First-principles data

| Crystal | Symmetry | Theory | ∂Eg/∂p [meV/GPa] | Calculated band gap volume deformation potential [eV] | Calculated V(∂Eg^dir/∂V) [eV] | Bulk modulus [GPa] |
|---|---|---|---|---|---|---|
| Cu2GeO3 | Cc | DFT-r2SCAN | 16.6 | -1.20 | -0.94 | 72.6 |